Simulation summary

Ta7Co [Im-3m], on the lattice of V7Co; PBEsol+DMFT; electronic specific heat coefficient: 9.984 mJ/(mol K²)
MgNiGeO4 [Imma]; r2SCAN+U; lattice vibrational entropy at 50 K: 2.8 J/(mol K); lattice vibrational entropy at 100 K: 16.8 J/(mol K); lattice vibrational entropy at 200 K: 61.6 J/(mol K); lattice vibrational entropy at 298 K: 106.4 J/(mol K); lattice vibrational entropy at 600 K: 207.9 J/(mol K); lattice vibrational entropy at 1000 K: 291.9 J/(mol K)
half-Heusler GdNiSb; r2SCAN meta-GGA; lattice vibrational entropy at 50 K: 11.7 J/(mol K); lattice vibrational entropy at 100 K: 40.5 J/(mol K); lattice vibrational entropy at 200 K: 84.6 J/(mol K); lattice vibrational entropy at 298 K: 112.8 J/(mol K); lattice vibrational entropy at 600 K: 164.1 J/(mol K); lattice vibrational entropy at 1000 K: 202.2 J/(mol K)
chalcopyrite CuAlS2 [I-42d]; r2SCAN meta-GGA; Cv(50 K): 20.4 J/(mol K); Cv(100 K): 44.8 J/(mol K); Cv(200 K): 74.4 J/(mol K); Cv(298 K): 86.0 J/(mol K); Cv(600 K): 96.0 J/(mol K); Cv(1000 K): 98.4 J/(mol K)
K3Cu2InF9 [C2/m]; r2SCAN meta-GGA; hull distance: 52 meV/atom; atomisation energy per atom: 3.90 eV per atom; DOS at EF: 0.09 per eV per atom; bare linear specific-heat coefficient γb: 3.3 mJ/(mol K²); density ρ: 4.05 g/cm³
La4As3F [Cmmm]; r2SCAN+rVV10; hull distance: 92 meV/atom; atomisation energy per atom: 5.42 eV per atom; DOS at EF: 0.41 per eV per atom; bare linear specific-heat coefficient γb: 7.76 mJ/(mol K²); density ρ: 6.14 g/cm³
GdY2As3 [P-3m1]; r2SCAN meta-GGA; hull distance: 0.0 meV/atom; atomisation energy per atom: 5.27 eV per atom; DOS at EF: 0.07 per eV per atom; bare linear specific-heat coefficient γb: 1.02 mJ/(mol K²); density ρ: 6.21 g/cm³
TiTa2Mo [P4/mmm]; PBEsol+DMFT; electronic specific heat coefficient: 14.516 mJ/(mol K²)